Rb$_2$LaNdS$_4$ (P2/m) by r2SCAN+rVV10 -> electron effective mass at 13° from the a axis 0.61 m_0, electron effective mass along the b axis 0.62 m_0, electron effective mass at 13° from the normal to the ab plane 0.75 m_0
Cs$_2$AgCl$_2$F$_2$ (Cmce) by r2SCAN+rVV10 -> electron effective mass along the c axis 3.0 m_0, electron effective mass along the b axis 3.2 m_0, electron effective mass m$_e$* along the a direction 8.3 m_0
KCeHg2Br8 (P-1) by r2SCAN+rVV10 -> electron effective mass m$_e$* at 6° from c 0.46 m_0, electron effective mass at 5° from the a axis 0.75 m_0, m$_e$* at 2° from the (010) plane normal 0.90 m_0
RbZrCl5 (C2/c) by r2SCAN+rVV10 -> electron effective mass along the c axis 0.79 m_0, conduction-band effective mass along the bc-plane normal 2.8 m_0, electron effective mass along the b axis 5.7 m_0
LiBaCeSe$_3$ (Cmcm) by r2SCAN+rVV10 -> electron effective mass m$_e$* along the a direction 0.44 m_0, electron effective mass along the b axis 0.59 m_0, electron effective mass along the c axis 0.92 m_0
K2MgNiF6 (P4/mmm) by r2SCAN+U -> in-plane electron effective mass m*$_{ab}$ 2.9 m_0
SrFe$_2$(SO$_3$)$_4$ (P2/m) by r2SCAN+U -> electron effective mass along a direction 16° from [101] 45 m_0
ordered Cs$_{0.5}$Na$_{0.5}$TcO$_4$ (R$\bar{3}$m) by DFT (r2SCAN) -> in-plane electron effective mass m*$_{ab}$ 6.4 m_0, electron effective mass along the c axis 5.4 m_0
RbTiNbO5 (Pnma) by DFT (r2SCAN) -> electron effective mass along the b axis 0.73 m_0, electron effective mass m$_e$* along the a direction 1.9 m_0
Zn2Ni11O13 (Immm) by r2SCAN+U -> electron effective mass m$_e$* along the a direction 0.31 m_0, electron effective mass along the b axis 0.32 m_0, electron effective mass along the c axis 0.33 m_0
K2Hg(NO3)2 (C2/m) by DFT (r2SCAN) -> electron effective mass m$_e$* at 7° from c 1.6 m_0, electron effective mass along the b axis 1.9 m_0, electron mass in a direction 7° away from the perpendicular to the b–c plane 3.4 m_0
FrICl2 (R-3m, no. 166) by r2SCAN+rVV10 -> in-plane electron effective mass m*$_{ab}$ 3.8 m_0, electron effective mass along the c axis 0.40 m_0
AgBiCu$_2$F$_8$ (I422) by DFT (r2SCAN) -> in-plane electron effective mass m*$_{ab}$ 13 m_0, electron effective mass along the c axis 35 m_0
SrAgSeF (P4/nmm) by DFT (r2SCAN) -> in-plane electron effective mass m*$_{ab}$ 0.29 m_0, electron effective mass along the c axis 0.42 m_0
C$_{10}$H$_9$AuBrNS (P$\bar{1}$) by r2SCAN+rVV10 -> effective mass of electrons at an angle of 8° to the crystallographic b axis 2.3 m_0, electron effective mass m$_e$* at 19° from c 3.4 m_0, electron mass in a direction 19° away from the perpendicular to the b–c plane 9.4 m_0
K$_3$Cr$_4$O$_{12}$(PO$_4$) (Cc) by DFT (r2SCAN) -> electron effective mass along the b axis 16 m_0, electron effective mass at 5° from the a axis 18 m_0, electron effective mass at 5° from the normal to the ab plane 41 m_0
Li$_2$TlCrBr$_6$ (R3) by r2SCAN+U+rVV10 -> in-plane electron effective mass m*$_{ab}$ 2.1 m_0, electron effective mass along the c axis 3.0 m_0
K$_2$PbHgF$_8$ (P2/m) by DFT (r2SCAN) -> electron mass in a direction 6° away from the perpendicular to the b–c plane 0.93 m_0, electron effective mass m$_e$* at 6° from c 1.2 m_0, electron effective mass along the b axis 1.3 m_0
Sr$_2$MnAsO$_6$ (I4/m) by r2SCAN+U -> in-plane electron effective mass m*$_{ab}$ 1.4 m_0, electron effective mass along the c axis 0.45 m_0
HgNb$_2$O$_6$ (C2/m) by DFT (r2SCAN) -> electron effective mass along a direction 14° from [10$\bar{1}$] 0.51 m_0, electron effective mass along the b axis 1.6 m_0, electron effective mass along a direction 10° from [101] 1.9 m_0
Ga$_2$S$_3$ (gallium(III) sulfide) (P6$_1$22) by DFT (r2SCAN) -> in-plane electron effective mass m*$_{ab}$ 0.29 m_0, electron effective mass along the c axis 0.32 m_0
CaCr$_2$F$_{10}$ (C2) by r2SCAN+U -> electron effective mass m$_e$* along the a direction 16 m_0, electron effective mass along the b axis 25 m_0
Dy3Si2O6Cl5 (C2/m) by DFT (r2SCAN) -> electron effective mass along the b axis 0.66 m_0, electron effective mass m$_e$* along the a direction 4.4 m_0, conduction-band effective mass normal to the (001) plane 12 m_0
ZnFe$_2$O$_4$ (zinc ferrite) (P3m1) by r2SCAN+U -> in-plane electron effective mass m*$_{ab}$ 2.0 m_0